Calculated properties

Hf₃Zr₄ (P6₃/m, no. 176) by DFT (r2SCAN) -> L* value 83, CIE 1976 a* coordinate -2, color parameter b* 2, chroma C* 3
BeCdSe₂ (120) surface (Pna2₁, no. 33) by DFT (r2SCAN) -> surface energy per unit area 0.39 J/m2
Cr₄NbV₃ (P4/mmm, no. 123) by DFT (r2SCAN) -> number of 4d electrons per niobium atom in filled states 4.4, centroid of the occupied Nb 4d PDOS (EF = 0) -2.27 eV, number of 3d electrons per vanadium atom in filled states 3.9, centroid of the occupied V 3d PDOS (EF = 0) -1.54 eV, number of 3d electrons per chromium atom in filled states 5.2, centroid of the occupied Cr 3d PDOS (EF = 0) -1.65 eV
Ca₄ScSe₈Y₃ (R3̄m, no. 166) by DFT (r2SCAN) -> interband ε2 at 3 eV 0.69, interband ε2 at 5 eV 5.9
PuSc₂Se₆Tl₃ (C2/m, no. 12) by hybrid DFT (HSE06) -> computed lowest direct bandgap 1.56 eV
Sr4Sb2O (I4mm), -2% uniaxial strain along [001] by hybrid DFT (HSE06) -> computed smallest direct gap 1.664 eV
Cl₄InK₂Tl (P2/m, no. 10) by r2SCAN+rVV10 -> effective mass of electrons 0.51 mₑ
CrMn₂Ru (P4/mmm, no. 123) by DFT (r2SCAN) -> worst-axis ρ0λ 19.1 ×10⁻¹⁶ Ω m², spin polarisation of the current 67 %
Fe₂O₁₃Ru₂Sr₈ (C2/m, no. 12), 600 K by r2SCAN+U -> median phonon mean free path for heat conduction 14 nm, median group velocity of heat-carrying phonons 3.0 km/s, median phonon lifetime (heat-carrying modes) 4.5 ps
AsAuCs₂ (Cmcm, no. 63), (001) biaxial strain, ε = -0.75% by DFT (PBEsol) (remark: doubtful) -> ε∞ (isotropic average) 7.607, n∞ (orientational average) 2.758
BIn₂P₃ (I4̄m2, no. 119) by DFT (PBEsol) -> formation energy from the elements 0.06 eV atom⁻¹
C13H16N2O6 (P-1) by r2SCAN+rVV10 -> energy above the ground-state hull 311 meV/atom, crystal binding energy relative to isolated atoms 4.71 eV atom⁻¹, density ρ 1.50 g/cc
Na₂Po₆U₃ (C2/m, no. 12) by r2SCAN+rVV10 -> main component Vzz of the EFG tensor at Na -0.05 ×10²¹ V/m², asymmetry parameter η of the Na EFG tensor 0.16, unsigned quadrupole coupling constant (QCC) of Na 0.130 MHz, frequency of the uppermost Na NQR line 0.065 MHz
AuRbSSe₂ (C2/c, no. 15) by r2SCAN+SOC -> energy separation of the spin-split valence bands 0.00 meV, linear-in-k valence-band spin-splitting parameter 0.00 eV Å, energy separation of the spin-split conduction bands 0.00 meV, linear spin-splitting coefficient of the conduction band 0.00 eV Å
SbSc₂Te (R3m, no. 160) by DFT (LDA) (remark: without LO-TO splitting) -> maximum zone-center phonon frequency (no LO-TO splitting) 237 cm⁻¹
Sc2MnRh5B2 (P4/mbm), Co substituting for Mn, 1 in 4 by PET-OMat-S (machine-learned potential) (remark: not the ground state) -> energy of substitution 0.74 eV